With r2SCAN, we obtain for InTiS2 (space group C2/m, #12) an abs(CQ) for Ti of 12.0 MHz, a highest NQR transition frequency for Ti of 2.56 MHz, a Vzz at the S nucleus of 1.12 ×10²¹ V/m², an EFG asymmetry parameter η at the S site of 0.81, an abs(CQ) for S of 1.87 MHz and a highest NQR transition frequency for S of 1.03 MHz.
Calculations on LiScS2 (space group R-3m, #166) (at 300 kelvin) with r2SCAN yield a heat-carrier mean free path (median) of 14 nm, a κ-weighted median phonon speed of 3.4 km s⁻¹ and a median relaxation time τ of the heat carriers of 4.2 ps.
With r2SCAN, we obtain for MgAg2Au (space group P4/mmm, #123) a nearest-neighbour Ag–Ag distance of 2.86 Å and a first-neighbor distance r(Mg–Au) of 2.86 Å.
Calculations on holes in alpha-PbAlO(BO3) with HSE06 + SOC yield a S at carrier concentration 1e+18 cm⁻³ and T = 900 K of 671 μV/K, a S at carrier concentration 1e+19 cm⁻³ and T = 900 K of 473 μV/K, a S at carrier concentration 1e+20 cm⁻³ and T = 900 K of 278 μV/K and a S at carrier concentration 1e+21 cm⁻³ and T = 900 K of 108 μV/K.
With PET-OMAD-S (machine-learned potential), we obtain for Heusler Rh2CuSn a vL (polycrystal) of 4.897 km s⁻¹, a transverse sound velocity vt of the polycrystalline aggregate of 2.349 km s⁻¹ and a Debye temperature from elastic wave velocities of 323.7 K.
Calculations on Ac3Nb2N5S2 (space group I4/mmm) with r2SCAN yield an E_above_hull of 0.0 meV atom⁻¹, a cohesive energy of 6.22 eV atom⁻¹, a ρ_calc of 8.04 g/cc and a spin-orbit-corrected formation energy per atom of -1.775 eV atom⁻¹.
Calculations on LuCu2Si2 (space group I4/mmm, #139) with r2SCAN yield an ω_max of 486 cm^-1, a first moment of the normalized phonon density of states of 215 cm^-1, a Debye temperature from the mean lattice vibrational frequency of 413 K, a largest phonon band gap of 120 cm^-1, a ZPVE of 40.0 meV atom⁻¹ and a constant-volume specific heat capacity at 298 K of 0.312 J/g·K. Measurements on it find a Debye temperature of 376 K (polycrystal, calorimetric, from low-temperature T^3 term, low-temperature specific heat).
Calculations on ScSbSe3 (space group R3m, #160) with r²SCAN+rVV10 yield a Sc-projected mean phonon frequency of 199 cm^-1, a Sb-projected mean phonon frequency of 103 cm^-1 and a Se-projected mean phonon frequency of 131 cm^-1.